crystal; space group; case; method; mean Y 3d5/2 binding energy with a core hole [eV]; range of the Y 3d5/2 binding energies over the sites [eV]
YO; R-3m; element: Y; r²SCAN, with a core hole; 156.74; 1.28